First-principles data

Crystal & Space group & Functional & Result \\
\hline
chalcopyrite AgInSe$_{2}$ & - & PET-MAD-S 1.6 (machine-learned potential) & cell volume V (Z = 4) 447.9 Å³ \\
CuAgBa₂Te₂F₂ & P4̄m2, #115 & HSE & volume of the conventional unit cell (Z = 1) 194.4 Å³; volume per atom 24.30 Å³ \\
CsScSe2 & R3m & GGA-PBEsol & volume of the conventional unit cell (hexagonal axes, 12 atoms) 336.1 Å³; volume per atom 28.01 Å³ \\
EuZr(BO$_{3}$)$_{2}$ & R$\bar{3}$c & r²SCAN & volume of the conventional unit cell (hexagonal axes, Z = 6) 732.0 Å³; volume per atom 12.20 Å³ \\